With r2SCAN+rVV10, we obtain for Ca3PbSe4 (I4/mmm) a unit cell volume of 427.4 Å³, a number of atoms in the cell of 16 and a volume per atom of 26.71 Å³. With r2SCAN+U, we obtain for KCoCl₄ (I4₁/a) a unit cell volume of 686.6 Å³ and a number of atoms in the cell of 24.